Computed values

Formula & Symmetry & Theory & Remark & Result \\
\hline
CsMn2P2 & I4/mmm & DFT-LDA & doubtful: the run may have ended in a false, metastable or unconverged electronic or spin state & unit cell volume 197.6 Å³; number of atoms in the cell 10 \\
CsRbTe & F-43m & r2SCAN+rVV10 & - & unit cell volume 659.9 Å³; number of formula units Z 4 \\
ordered GeS$_{0.5}$Te$_{0.5}$ & Cm, monoclinic & MACE-MPA-0 (machine-learned potential) & - & unit cell volume 198.5 Å³; number of atoms in the cell 8; volume per atom 24.81 Å³ \\
Y$_6$SbP$_2$Te$_3$ & C2/m, monoclinic & r2SCAN+rVV10 & - & unit cell volume (Z = 2) 646.6 Å³ \\
Ba$_3$ZrO$_5$ & P4/nmm, tetragonal & r2SCAN meta-GGA & - & unit cell volume (Z = 8) 1307 Å³ \\
Y$_6$Zn$_3$AlGa$_2$ & Immm, orthorhombic & DFT (PBEsol) & - & unit cell volume (Z = 2) 528.5 Å³ \\
Hf$_3$Pt & Pm$\bar{3}$n, cubic & MACE-MPA-0 (machine-learned potential) & - & unit cell volume 157.5 Å³; number of formula units Z 2 \\
K$_2$GdF$_5$ & Cmcm, orthorhombic & r2SCAN+rVV10 & - & unit cell volume (32 atoms) 545.9 Å³; volume per atom 17.06 Å³ \\